Computed values

Compound	Symmetry	Method	Volume [Å³ per atom]
ordered Hg0.2Cd0.8Te	I-4	r2SCAN+rVV10	34.6